r2SCAN run on LuZnPO (R-3m), uniaxially strained by +2.4% along [0001] finished: energy relative to the unstrained cell = 4.805 meV/atom, uniaxial stress, positive in tension = 4.116 GPa
r2SCAN+U run on RaMnF5 (P212121) finished: energy of formation = -3.4 eV per atom
r2SCAN run on CrMnCuAu (I-4m2) finished: states at the Fermi level = 0.42 per eV per atom
PBEsol run on Ba2AuAs (R3m) finished: shear modulus (Hill average) = 12.98 GPa, Young's modulus (Hill average) = 33.66 GPa, energy relative to the Fm-3m structure = 107.6 meV/atom, Poisson's ratio (Hill average) = 0.297, longitudinal speed of sound in a polycrystal = 2.681 km/s
r2SCAN run on WN2 (P6422) finished: highest polar longitudinal frequency = 1079 cm-1
r2SCAN run on Sr3Ta2O8 (C2/c) finished: elastic constant (C46) = 3.3 GPa
r2SCAN run on LuSc3S4F4 (I4mm) (remark: doubtful) finished: mean electronic relative permittivity = 6.971, long-wavelength refractive index (mean over directions) = 2.640
HSE06 run on RbFeBP2O8(OH) (P21/c) finished: sizes of the largest moments within atomic spheres (Fe) = 4.08 μB
r2SCAN run on Ba4Ir3Ag (Pm) finished: nearest neighbours (Ir–Ir) = 2.42 Å, nearest neighbours (Ir–Ag) = 2.77 Å, nearest neighbours (Ba–Ir) = 3.12 Å
r2SCAN and r2SCAN+rVV10 run on C14H20Cl2N2Na2O7S2 (C2) (remark: signs depend on the cell's orientation) finished: Pockels coefficient (r52) = -0.03 pm/V, Pockels coefficient (r12) = 0.03 pm/V
r2SCANh run on K2Ni2Si2O7 (P-31m) finished: net moment = 0.0 μB per atom
r2SCAN run on Sr2Pt3CuGe4 (P-4m2) finished: width of hyperbolic range = 0.00 eV, mean interband ε2 from 800 to 2500 nm = 34
r2SCAN run on Mg2GaSn (P4/mmm) finished: resistivity times mean free path along worst axis = 9.27 ×10⁻¹⁶ Ω m²
PBEsol+DMFT at 600 K with a fixed double counting run on Nb6GaC4 (Cmcm) finished: magnetic ions' share of the states at the poorer edge of the gap by DMFT, taken as 0 if there is no gap or a wide band sets it = 0.00 %
r2SCAN run on La3Zn4Al2 (C2/m) finished: plasma frequency = 2.43 eV, rms Fermi velocity = 3.09 ×10⁵ m/s, resistivity times mean free path = 28.5 ×10⁻¹⁶ Ω m², lowest plasma frequency = 2.23 eV, highest plasma frequency = 2.70 eV, resistivity times mean free path along best axis = 24.8 ×10⁻¹⁶ Ω m²
r2SCAN+rVV10 run on amorphous Ta58Y34Zr8 oxide (remark: a learned potential made the glass) finished: electronic dielectric constant = 4.30, static dielectric constant = 19.9
r2SCAN run on Na4Ga3Si3O12Cl (P-43n), 600 K finished: frequency below which heat is carried in 100 nm grains (50%) = 46 cm-1, frequency below which heat is carried in 100 nm grains (90%) = 104 cm-1
r2SCAN run on YTi4Co5 (P4/mmm) finished: nearest neighbours (Ti–Co) = 2.52 Å, nearest neighbours (Y–Co) = 2.93 Å
revPBE+D3 run on Li3NiCoMnO6 (C2) finished: energy of formation = -1.6 eV per atom
r2SCAN run on YSc(AsO4)2 (I-4m2) finished: rms displacement at 298 K (O, c) = 0.077 Å, rms displacement at 298 K (O, perpendicular to c) = 0.097 Å
PET-OMAD-S (machine-learned potential) run on MgP2O6 (P-31m) finished: lowest optical phonon at the zone centre (negative if imaginary) = 284.6 cm⁻¹, mean lattice thermal conductivity at 300 K = 30.22 W/(m K), lattice thermal conductivity across the c axis at 300 K = 39.40 W/(m K), lattice thermal conductivity along the c axis at 300 K = 11.86 W/(m K), mean lattice thermal conductivity at 300 K with a single isotope of each element = 30.79 W/(m K)
r2SCAN+rVV10 run on AgCd2GaSe4 (Cm) finished: distance to the next valence band = 0.27 eV
HSE06 + spin-orbit coupling run on stephanite (Ag5SbS4) finished: undoped Seebeck coefficient (900 K) = -551 μV/K
r2SCAN+rVV10 run on Cr2TiSe6 (C2/m) finished: exfoliation energy = 21.5 meV/Å², exfoliation energy = 75 meV/atom, exfoliation energy from a better stacking = 25.3 meV/Å², layer states at Fermi level = 0.42 per eV per atom, layer work function = 6.04 eV
PBEsol run on K4Na2PAs (P-6m2) finished: elastic Debye temperature = 245.1 K
DD-RSH-CAM with spin-orbit coupling run on Y2TeS2 (Immm) finished: calculated excess of the least direct gap over the band gap by DD-RSH-CAM = 0.37 eV
r2SCAN run on La2AgInS5 (Cmc21) finished: electron density of states mass = 0.51 m_e, effective density of conduction states at 300 K = 9.1e+18 per cm³, distance to the next conduction band = 0.16 eV, hole mass = 1.2 m_e, hole density of states mass = 1.2 m_e, effective density of valence states at 300 K = 3.4e+19 per cm³
r2SCAN+rVV10 run on C14H10Cl2Cu2N4 (P21/c) finished: elastic constant (C11) = 20.2 GPa, elastic constant (C12) = 11.2 GPa, elastic constant (C13) = 12.7 GPa, elastic constant (C22) = 21.2 GPa, elastic constant (C23) = 17.3 GPa, elastic constant (C33) = 29.2 GPa
r2SCAN run on kesterite Ag2ZnSnTe4(100) surface finished: surface energy = 0.4 J/m²
r2SCAN+U run on BaMn3Fe3O11 (Cmcm) finished: elastic constant (C11) = 358 GPa, elastic constant (C12) = 138 GPa, elastic constant (C13) = 99.9 GPa, elastic constant (C22) = 333 GPa, elastic constant (C23) = 121 GPa, elastic constant (C33) = 232 GPa
GW (G₀W₀@HSE06) run on Si2Se (Cmcm) finished: calculated least direct gap = 1.04 eV, quasiparticle weight at valence top = 0.79, quasiparticle weight at conduction bottom = 0.80
PBEsol+DMFT run on HfRhPt (Imm2) finished: largest lasting moment of a d shell in the paramagnet = 0.100 μB, largest instantaneous moment of a d shell = 1.210 μB, mass enhancement of the quasiparticles = 1.073